First-principles data

According to r2SCAN+rVV10, hexagonal Ba7Br2Cl12 (space group P-6, hexagonal) has a calculated electronic band gap of 5.2 eV.

According to r²SCAN, tetragonal Cr2Pt9Ge (space group P4/mmm, tetragonal) has a N(EF) of 1.05 per eV per atom.

According to LDA, orthorhombic Li2MgCl2Br2 (space group Cmmm, orthorhombic) has a calculated minimum direct band gap of 4.690 eV.

According to r²SCAN, SrIr2Ga3 (space group Cmcm) (remark: metallic, and in good metals electrons carry most of the heat) has a ratio of bulk to shear moduli (K/G) of 2.19, a longitudinal sound velocity of 4.23 km s⁻¹, a shear-wave speed cs of 2.25 km s⁻¹, a mean sound velocity vm of 2.52 km s⁻¹, a Debye temperature θD of 282 K and a κph,min of 0.69 W m-1 K-1.

At the HSE06 level, trigonal SrOsRuO6 (space group P312, trigonal) shows an E_f of -1.4 eV per atom.

At the r²SCAN level, V_Cu-mediated Mo_Cu diffusion in Cu (copper) shows a migration barrier in all three dimensions of 0.82 eV, a maximum saddle-point energy of jumps in which the solute moves of 0.82 eV, a diffusivity activation energy EA of 1.99 eV, a vacancy formation energy E_f of 1.18 eV and a vacancy–solute binding energy (positive values indicate attraction) of 0.01 eV.

According to r²SCAN, the (100) surface of C15 CaPd2 (space group Fd-3m) has a surface energy per unit area of 1.2 J m⁻².

At the r2SCAN+rVV10 level, Li2PdO2(001) [Immm] with a NaBr(100) [Fm-3m] overlayer shows an interfacial work of separation of 0.283 J m⁻², a closest atomic contact across the interface of 2.86 Å and an interfacial dipole of -0.0896 eV.

According to r²SCAN, tetragonal TiNbZn6 (space group P4/mmm, tetragonal) has a modulus of rigidity (G) of 63.5 GPa, a Young's modulus E of 162 GPa, a Poisson's ratio of 0.28, a mass density of 7.50 g/cc, a bulk modulus under hydrostatic loading of 120 GPa and a Ranganathan–Ostoja-Starzewski anisotropy index of 1.0.

According to r2SCAN+rVV10, the neutral V_Te defect in orthorhombic HfTe5 (hafnium pentatelluride) (space group Cmcm, orthorhombic) (Wyckoff site 8f, x = 0, y = 0.43, z = 0.65, Te-rich chemical potential) has an energy of formation with atoms fixed at their unrelaxed positions of 1.53 eV.

At the r2SCAN with HSE06 band edges level, the F_O defect in orthorhombic CaGe2O5 (4f (0, 0.5, 0.29), growth limit minimizing the defect's ΔHf) (remark: further charges may be stable) shows a formation energy for EF in the middle of the band gap of -0.09 eV.

At the PBEsol level, orthorhombic Cu5Ga (space group Cmmm, orthorhombic) (under biaxial strain of -1% in the (001) plane) shows a lowest ω_opt(Γ) (< 0 if imaginary) of 143.1 1/cm.

According to r2SCAN+rVV10, monoclinic SbTe5 (space group P2/m, monoclinic) has a C46 of 2.2 GPa.

According to r²SCAN, a (10-2)-oriented monoclinic Dy4Mg3Co2 surface (space group P2/m, monoclinic) has a work function Φ of 3.1 eV.

According to PET-OMAD-S (machine-learned potential), tetragonal BeAg2PbS4 (space group I-4, tetragonal) has an E_f of -0.3 eV per atom.

At the r2SCAN+rVV10 level, monoclinic Sr5Bi2 (space group C2/c, monoclinic) shows a total magnetic moment per atom of 0.3 Bohr magnetons per atom.